| Formula | Space group | Functional | Result |
|---|---|---|---|
| lead tin telluride PbSnTe2 | Amm2 | r²SCAN+rVV10 | volume of the conventional unit cell 262.5 Å³; number of formula units Z 2 |
| indium gallium phosphide InGa4P5 | R3m | GGA-PBEsol | cell volume (hexagonal axes) 641.2 Å³; number of formula units Z 3 |
| In3Sb2As | P3m1 | r²SCAN | cell volume 197.8 Å³; number of atoms in the cell 6 |
| SrCuPb | I41md | HSE | cell volume V (12 atoms) 340.9 Å³ |
| copper mercury fluoride CuHgF5 | C2/c | r²SCAN+U | cell volume V 387.5 Å³; number of atoms in the cell 28 |
| ordered Cd0.75Mg0.25S0.5Te0.5 | Pm | r²SCAN | cell volume (8 atoms) 236.6 Å³ |
| LiH3O2 | C2/m | HSE06+D3 | unit cell volume (Z = 4) 174.5 Å³ |
| intermetallic Co3PdNi2 | P4/mmm | GGA-PBEsol | unit cell volume (6 atoms) 67.22 Å³; volume per atom 11.20 Å³ |
| PbSb2O6-type SrSb2O6 | P-31m | r²SCAN+rVV10 | unit-cell volume 129.2 Å³; number of atoms in the cell 9 |
| magnesium scandium gallium oxide MgScGaO4 | R3m | GGA-PBEsol | cell volume (hexagonal axes, 21 atoms) 235.7 Å³ |
| In2Al5P7 | R3m | GAM | cell volume (hexagonal axes, Z = 3) 923.2 Å³; volume per atom 21.98 Å³ |
| Sc2Co3Ga | R-3m | MACE-MPA-0 (machine-learned potential) | cell volume V (hexagonal axes, 18 atoms) 255.8 Å³; volume per atom 14.21 Å³ |
| GdCo3Ni2 | P6/mmm | r²SCAN | conventional cell volume 82.50 Å³; number of formula units Z 1 |
| lanthanum magnesium silicide LaMgSi | P4/nmm | GGA-PBE | unit cell volume 146.0 Å³; number of formula units Z 2 |
| magnesium zinc selenide MgZn5Se6 | P-62m | r²SCAN | volume of the conventional unit cell 277.6 Å³; number of formula units Z 1 |
| calcium magnesium germanide CaMg4Ge3 | P4/mmm | WC | cell volume V 176.7 Å³; number of formula units Z 1; volume per atom 22.09 Å³ |
| intermetallic HfPdNiAl | F-43m | GGA-PBEsol | unit cell volume (16 atoms) 238.9 Å³ |
| indium tin telluride In4SnTe5 | I4/mmm | PET-OMAD-S (machine-learned potential) | volume of the conventional unit cell 588.5 Å³; number of formula units Z 2; volume per atom 29.42 Å³ |
| intermetallic ThPt2Al2 | P4/nmm | r²SCAN | unit-cell volume (10 atoms) 189.9 Å³ |
| intermetallic Nb2Pd3 | Immm | vdW-DF2 | conventional cell volume (10 atoms) 174.4 Å³ |
| Zn4B6O13 | I-43m | r²SCAN | volume of the unit cell 416.3 Å³; number of formula units Z 2; volume per atom 9.050 Å³ |
| AlB2PAs2 | Imm2 | PET-OMAD-S (machine-learned potential) | cell volume V 187.3 Å³; number of formula units Z 2 |
| intermetallic Ag4Cd4Bi | I4/mmm | GGA-PBEsol | conventional cell volume (Z = 2) 352.8 Å³; volume per atom 19.60 Å³ |
| In6AsSb5 | Cm | r²SCAN | volume of the unit cell 818.0 Å³; number of atoms in the cell 24; volume per atom 34.08 Å³ |